Simulation summary

Formula; Symmetry; System; Functional; Remark; Result
IKO6Ru; P312; -; r2SCAN shifted to the HSE06 gap; -; "refractive index at long wavelengths 2.16; electronic permittivity 4.68; refractive index at 589 nm 2.47; birefringence at long wavelengths 0.463; birefringence at 589 nm 0.879; onset of direct absorption at 1 per μm 1.95 eV"
amorphous Hf0.8Ba0.2O1.8 deposited on GaN; -; -; DFT-r2SCAN; a learned potential made the glass; "insulator density 7.847 g/cm³; insulator's optical permittivity 3.742"
Cl8CuMg3; C2/m; -; r2SCAN+rVV10 shifted to the HSE06 gap; -; "onset of direct absorption at 1 per μm 2.78 eV; calculated onset above band gap 0.02 eV; direct absorption at 589 nm 0.00 per μm; efficiency of an ideal solar cell 0.5 μm thick by direct absorption 6.0 %"
AmCl6Cs2Na; Fm-3m; -; r2SCAN+rVV10; -; "sizes of spin moments (with spin-orbit coupling, Am) 5.52 μB; net spin moment (with spin-orbit coupling) 5.83 μB per formula unit"
Hf3Si2; P4/mbm; -; DFT-r2SCAN; -; volume 18 Å³ per atom
GeO6Ta2; Cc; -; DFT-r2SCAN; signs depend on the cell's orientation; "piezoelectric strain coefficient (d11) 3.0 pC/N; piezoelectric strain coefficient (d12) 0.0 pC/N; piezoelectric strain coefficient (d13) 1.7 pC/N; piezoelectric strain coefficient (d15) 4.8 pC/N; piezoelectric strain coefficient (d24) 8.6 pC/N; piezoelectric strain coefficient (d26) 0.6 pC/N"
AgF6GeLi; P-31c; wavelength: 193, thickness: 2000, diameter: 50, bias: 3, gap: HSE06, bands: semilocal, hole mobility: 0.68; HSE06, with r2SCAN's spin-orbit correction; with an input set by hand; calculated band gap in the photodiode 4.53 eV
Ga2Ru; Fddd; temperature: 600, bands: hse06, carriers: holes, doping: 19; r2SCAN's bands fitted to HSE06's (with spin-orbit coupling); -; band gap of the bands used, in HSE06 with spin-orbit coupling 0.60 eV
GaInSe3TeZn; P1; -; r2SCAN with spin–orbit coupling; -; undoped Seebeck coefficient (900 K) -553 μV/K
AuPdRhZr; Pmmm; -; DFT-r2SCAN; -; volume 16 Å³ per atom
1T-platinum disulfide; -; substitutional vanadium impurity at the Pt site, doped with 11.1% vanadium; rVV10; doubtful: the moment doesn't fit the electron count, so bands are partly filled on this k-mesh; "net spin moment of the cell 1.168 μB; largest spin moment on one atom 1.327 μB"
AgF8Li2Pb; Cmmm; -; r2SCAN shifted to the HSE06 gap; -; "refractive index at long wavelengths 1.63; electronic permittivity 2.67; refractive index at 589 nm 1.70; birefringence at long wavelengths 0.265; birefringence at 589 nm 0.381; Abbe number 8.3"
CuAl7; Fm-3m; -; DFT-r2SCAN; -; field gradient Vzz (Cu) 0.00 ×10²¹ V/m²
Sr3Zn3Ga2; Cmcm; -; DFT-r2SCAN; -; "elastic constant (C44) 18.4 GPa; elastic constant (C55) 30.1 GPa; elastic constant (C66) 24.6 GPa"
AuPd3Sr2; R-3m; -; DFT-r2SCAN; -; "colour CIELAB (L*) 81; colour CIELAB (a*) -3; colour CIELAB (b*) 8; colour CIELAB (C*) 9"
Ag3Cu2In2Ni; R3m; -; DFT-r2SCAN; -; density of states within about 0.2 eV of the Fermi level 0.285 states/eV per atom